r²SCAN+rVV10 run on Rb2GdScO4 in P2/m, (10-1) surface finished: γ_surf = 0.68 J m-2
r²SCAN+rVV10 shifted to the HSE06 gap run on CsRbSnCl4 in I4mm finished: calculated absorption edge offset above Eg = 0.00 eV, direct-transition absorption onset at α = 10 × 10⁴ cm⁻¹ = 2.19 eV, α_direct at λ = 589 nm = 3.7 per μm, ideal PCE at 0.5 μm absorber thickness (direct transitions only) = 21.1 %